Computed values

SCAN run on Ga2CrSc (space group P4/mmm, No. 123) (remark: not the ground state) finished: magnetic moment = 2.91 μB per formula unit
DFT-LDA run on Na2NiPbO4 (space group P2/m) (remark: other calculations of this phase find no net moment) finished: total magnetic moment = 2.01 μB per formula unit
TPSS run on GdOBr (space group P4/nmm) (remark: other calculations of this phase find no net moment) finished: total spin moment per formula unit = 7.00 μB
DFT (r2SCAN) run on Ta8Ga7MnF48 (space group P1, No. 1) (remark: the magnetic order is undecided) finished: magnetic moment = 6.00 μB/formula unit
r2SCAN+U+rVV10 run on RbNa2MnBr6 (space group P1) finished: total spin moment = 4.0 μB/formula unit
DFT (r2SCAN) run on ScHfOs2 (space group Fm-3m) finished: total magnetic moment = 0.00 μB per formula unit
DFT (r2SCAN) run on AlW2Ti2C3 (space group P63/mmc, No. 194) (remark: the magnetic order is undecided) finished: total spin moment = 0.68 μB per formula unit
r2SCAN+U run on MoMgLiCl6 (space group P-31c, No. 163) finished: magnetic moment = 0.00 μB/formula unit
DFT (r2SCAN) run on CuPd2Ni3 (space group P4/mmm, No. 123) (remark: the magnetic order is undecided) finished: net magnetic moment = 2.54 μB/formula unit
DFT (r2SCAN) run on RhAgS2 (space group P21/m, No. 11) finished: net magnetic moment = 0.00 μB per formula unit
hybrid DFT (HSE06) run on NaFeO2 (space group Fdd2) finished: net magnetic moment = 0.00 μB per formula unit
rVV10 run on VLaS4 (space group P2/m, No. 10) (remark: another spin order may be lower) finished: magnetic moment = 1.91 μB per formula unit